Calculated properties

- BaFeF$_6$ (space group R-3m): r2SCAN+U electrons per atom (filled shells, Ba 5p) 6.0, band centre from the Fermi level (filled shells, Ba 5p) -9.50 eV, electrons per atom (filled shells, Fe 3d) 5.4, band centre from the Fermi level (filled shells, Fe 3d) -6.00 eV, electrons per atom (filled shells, F 2p) 5.6, band centre from the Fermi level (filled shells, F 2p) -2.77 eV
- SrPt$_3$As (space group P4mm): r2SCAN electrons per atom (filled shells, Pt 5d) 9.0, band centre from the Fermi level (filled shells, Pt 5d) -3.38 eV, electrons per atom (filled shells, As 4s) 1.6, band centre from the Fermi level (filled shells, As 4s) -12.51 eV, electrons per atom (filled shells, As 4p) 3.6, band centre from the Fermi level (filled shells, As 4p) -5.14 eV
- C$_{13}$H$_{14}$CdCl$_2$N$_2$ (space group P2/c): r2SCAN+rVV10 electrons per atom (filled shells, N 2p) 4.0, band centre from the valence band top (filled shells, N 2p) -6.28 eV, electrons per atom (filled shells, H 1s) 0.6, band centre from the valence band top (filled shells, H 1s) -6.32 eV, electrons per atom (filled shells, Cd 4d) 10, band centre from the valence band top (filled shells, Cd 4d) -7.62 eV
- La$_3$CoIn (space group Pm-3m): r2SCAN electrons per atom (filled shells, In 5s) 1.3, band centre from the Fermi level (filled shells, In 5s) -4.84 eV, electrons per atom (filled shells, In 5p) 2.4, band centre from the Fermi level (filled shells, In 5p) -0.81 eV
- Y$_3$Pt$_4$Ge$_2$ (space group C2/m): r2SCAN electrons per atom (filled shells, Y 4d) 2.0, band centre from the Fermi level (filled shells, Y 4d) -2.93 eV, electrons per atom (filled shells, Pt 5d) 9.0, band centre from the Fermi level (filled shells, Pt 5d) -3.53 eV, electrons per atom (filled shells, Ge 4s) 1.4, band centre from the Fermi level (filled shells, Ge 4s) -9.28 eV
- Ba$_3$InSb$_2$O$_9$ (space group P-3m1): r2SCAN electrons per atom (filled shells, Ba 5p) 5.9, band centre from the Fermi level (filled shells, Ba 5p) -13.46 eV, electrons per atom (filled shells, In 5s) 0.5, band centre from the Fermi level (filled shells, In 5s) -7.70 eV, electrons per atom (filled shells, In 5p) 0.7, band centre from the Fermi level (filled shells, In 5p) -6.20 eV
- LaPdAl$_4$ (space group Pmma): r2SCAN electrons per atom (filled shells, La 5d) 2.5, band centre from the Fermi level (filled shells, La 5d) -2.40 eV, electrons per atom (filled shells, La 4f) 0.2, band centre from the Fermi level (filled shells, La 4f) -1.73 eV, electrons per atom (filled shells, Pd 4d) 9.3, band centre from the Fermi level (filled shells, Pd 4d) -4.92 eV
- TlZnGaBr4 (space group P21/m): r2SCAN+rVV10 electrons per atom (filled shells, Tl 6s) 2.0, band centre from the valence band top (filled shells, Tl 6s) -3.71 eV, electrons per atom (filled shells, Tl 6p) 0.8, electrons per atom (filled shells, Zn 3d) 10, band centre from the valence band top (filled shells, Zn 3d) -6.08 eV, electrons per atom (filled shells, Ga 4s) 2.0
- Sc$_4$BiS$_2$ (space group Cmcm): r2SCAN electrons per atom (filled shells, Sc 3d) 2.0, band centre from the Fermi level (filled shells, Sc 3d) -2.35 eV, electrons per atom (filled shells, Bi 6s) 1.6, band centre from the Fermi level (filled shells, Bi 6s) -11.61 eV, electrons per atom (filled shells, Bi 6p) 4.0, band centre from the Fermi level (filled shells, Bi 6p) -3.12 eV
- SrMgGe (space group Pnma): r2SCAN electrons per atom (filled shells, Ge 4s) 1.7, band centre from the valence band top (filled shells, Ge 4s) -8.15 eV, electrons per atom (filled shells, Ge 4p) 4.4, band centre from the valence band top (filled shells, Ge 4p) -1.82 eV
- V$_2$CAs MAX phase: r2SCAN electrons per atom (filled shells, V 3d) 3.9, band centre from the Fermi level (filled shells, V 3d) -2.99 eV, electrons per atom (filled shells, C 2p) 3.3, band centre from the Fermi level (filled shells, C 2p) -4.62 eV, electrons per atom (filled shells, As 4s) 1.6, band centre from the Fermi level (filled shells, As 4s) -12.04 eV
- Fe$_3$Pd$_{12}$Au (space group P4/mmm): r2SCAN electrons per atom (filled shells, Fe 3d) 6.3, band centre from the Fermi level (filled shells, Fe 3d) -4.06 eV, electrons per atom (filled shells, Pd 4d) 9.3, band centre from the Fermi level (filled shells, Pd 4d) -2.82 eV, electrons per atom (filled shells, Au 5d) 9.7, band centre from the Fermi level (filled shells, Au 5d) -4.14 eV
- C$_{20}$H$_{24}$Cl$_4$N$_2$O$_4$Pd (space group P-1): r2SCAN+rVV10 electrons per atom (filled shells, N 2p) 3.5, band centre from the valence band top (filled shells, N 2p) -7.40 eV, electrons per atom (filled shells, H 1s) 0.6, band centre from the valence band top (filled shells, H 1s) -6.35 eV, electrons per atom (filled shells, Pd 4d) 8.8, band centre from the valence band top (filled shells, Pd 4d) -1.46 eV
- Rb$_2$AcBiSe$_4$ (space group P2/m): r2SCAN+rVV10 electrons per atom (filled shells, Rb 4p) 6.0, band centre from the valence band top (filled shells, Rb 4p) -10.23 eV, electrons per atom (filled shells, Bi 6s) 2.0, band centre from the valence band top (filled shells, Bi 6s) -9.60 eV, electrons per atom (filled shells, Bi 6p) 2.2, electrons per atom (filled shells, Ac 6d) 1.8
- La$_3$Pt$_7$Au$_2$ (space group R-3m): r2SCAN electrons per atom (filled shells, La 5d) 2.1, band centre from the Fermi level (filled shells, La 5d) -3.38 eV, electrons per atom (filled shells, La 4f) 0.2, band centre from the Fermi level (filled shells, La 4f) -2.54 eV, electrons per atom (filled shells, Pt 5d) 9.0, band centre from the Fermi level (filled shells, Pt 5d) -3.32 eV
- thortveitite-type In$_2$Ge$_2$O$_7$ (space group C2/m): r2SCAN electrons per atom (filled shells, In 5s) 0.5, band centre from the valence band top (filled shells, In 5s) -4.74 eV, electrons per atom (filled shells, In 5p) 0.7, band centre from the valence band top (filled shells, In 5p) -2.89 eV, electrons per atom (filled shells, Ge 4s) 0.5, band centre from the valence band top (filled shells, Ge 4s) -6.93 eV
- Tl$_2$CdU$_2$Se$_6$ (space group C2/m): r2SCAN+rVV10 electrons per atom (filled shells, U 5f) 2.9, band centre from the Fermi level (filled shells, U 5f) -1.03 eV, electrons per atom (filled shells, Se 4p) 4.5, band centre from the Fermi level (filled shells, Se 4p) -2.82 eV
- TiCrGeC (space group P-3m1): r2SCAN electrons per atom (filled shells, Ge 4p) 2.9, band centre from the Fermi level (filled shells, Ge 4p) -3.40 eV, electrons per atom (filled shells, C 2p) 3.4, band centre from the Fermi level (filled shells, C 2p) -4.09 eV
- TiVBi (space group I4/mmm): r2SCAN+rVV10 electrons per atom (filled shells, Ti 3d) 2.9, band centre from the Fermi level (filled shells, Ti 3d) -1.53 eV, electrons per atom (filled shells, V 3d) 3.9, band centre from the Fermi level (filled shells, V 3d) -1.57 eV, electrons per atom (filled shells, Bi 6s) 1.8, band centre from the Fermi level (filled shells, Bi 6s) -10.86 eV
- HoCuSb$_2$ (space group P4/nmm): r2SCAN electrons per atom (filled shells, Ho 5d) 2.3, band centre from the Fermi level (filled shells, Ho 5d) -2.97 eV, electrons per atom (filled shells, Cu 3d) 9.8, band centre from the Fermi level (filled shells, Cu 3d) -3.25 eV, electrons per atom (filled shells, Sb 5s) 1.6, band centre from the Fermi level (filled shells, Sb 5s) -9.73 eV
- Na$_2$PbZnF$_8$ (space group Cmmm): r2SCAN electrons per atom (filled shells, Pb 6s) 0.8, band centre from the valence band top (filled shells, Pb 6s) -7.17 eV, electrons per atom (filled shells, Pb 6p) 0.7, band centre from the valence band top (filled shells, Pb 6p) -4.01 eV, electrons per atom (filled shells, Zn 3d) 9.9, band centre from the valence band top (filled shells, Zn 3d) -3.05 eV
- Rb$_3$Y(AsO$_4$)$_2$ (space group P-3m1): r2SCAN electrons per atom (filled shells, As 4p) 1.2, band centre from the valence band top (filled shells, As 4p) -4.26 eV, electrons per atom (filled shells, O 2p) 5.0, band centre from the valence band top (filled shells, O 2p) -1.90 eV
- CsPOS$_2$ (space group Immm): r2SCAN+rVV10 electrons per atom (filled shells, Cs 5p) 6.0, band centre from the valence band top (filled shells, Cs 5p) -7.04 eV, electrons per atom (filled shells, P 3p) 1.5, band centre from the valence band top (filled shells, P 3p) -5.22 eV, electrons per atom (filled shells, O 2p) 4.8, band centre from the valence band top (filled shells, O 2p) -5.25 eV
- Sr2NiAsO6 (space group Fm-3m): r2SCAN+U electrons per atom (filled shells, Ni 3d) 8.1, band centre from the Fermi level (filled shells, Ni 3d) -2.94 eV, electrons per atom (filled shells, As 4s) 0.6, band centre from the Fermi level (filled shells, As 4s) -9.24 eV, electrons per atom (filled shells, As 4p) 1.1, band centre from the Fermi level (filled shells, As 4p) -5.54 eV
- Cr2FeIr (space group Immm): r2SCAN electrons per atom (filled shells, Cr 3d) 5.0, band centre from the Fermi level (filled shells, Cr 3d) -2.17 eV, electrons per atom (filled shells, Fe 3d) 6.5, band centre from the Fermi level (filled shells, Fe 3d) -3.38 eV, electrons per atom (filled shells, Ir 5d) 8.1, band centre from the Fermi level (filled shells, Ir 5d) -3.27 eV
- CuAu$_7$Al$_2$ (space group I4/mmm): r2SCAN electrons per atom (filled shells, Cu 3d) 9.8, band centre from the Fermi level (filled shells, Cu 3d) -2.17 eV, electrons per atom (filled shells, Au 5d) 9.7, band centre from the Fermi level (filled shells, Au 5d) -4.88 eV, electrons per atom (filled shells, Al 3p) 2.5, band centre from the Fermi level (filled shells, Al 3p) -4.24 eV
- Zr$_2$Ti$_2$GeSi (space group P4mm): r2SCAN electrons per atom (filled shells, Zr 4d) 3.1, band centre from the Fermi level (filled shells, Zr 4d) -1.76 eV, electrons per atom (filled shells, Ti 3d) 2.9, band centre from the Fermi level (filled shells, Ti 3d) -1.54 eV, electrons per atom (filled shells, Ge 4s) 1.3, band centre from the Fermi level (filled shells, Ge 4s) -8.95 eV
- CaCu$_3$Ga$_2$Ru$_2$O$_{12}$ (space group Pn-3): r2SCAN+U electrons per atom (filled shells, Ru 4d) 5.6, band centre from the valence band top (filled shells, Ru 4d) -4.46 eV, electrons per atom (filled shells, O 2p) 5.0, band centre from the valence band top (filled shells, O 2p) -3.66 eV
- TaTeS (space group P2$_1$/m): r2SCAN+rVV10 electrons per atom (filled shells, Ta 5d) 4.0, band centre from the Fermi level (filled shells, Ta 5d) -2.98 eV, electrons per atom (filled shells, Te 5s) 1.8, band centre from the Fermi level (filled shells, Te 5s) -11.18 eV, electrons per atom (filled shells, Te 5p) 4.2, band centre from the Fermi level (filled shells, Te 5p) -2.72 eV
- C$_7$H$_8$N$_2$O$_2$ (space group Cc): r2SCAN+rVV10 electrons per atom (filled shells, N 2p) 2.9, band centre from the valence band top (filled shells, N 2p) -6.55 eV
- La$_2$ScCrS$_6$ (space group P2$_1$/c): r2SCAN electrons per atom (filled shells, S 3p) 4.7, band centre from the valence band top (filled shells, S 3p) -2.24 eV
- RhPdGa$_2$ (space group C2/m): r2SCAN electrons per atom (filled shells, Rh 4d) 8.4, band centre from the Fermi level (filled shells, Rh 4d) -3.08 eV, electrons per atom (filled shells, Pd 4d) 9.3, band centre from the Fermi level (filled shells, Pd 4d) -3.86 eV, electrons per atom (filled shells, Ga 4s) 1.0, band centre from the Fermi level (filled shells, Ga 4s) -7.79 eV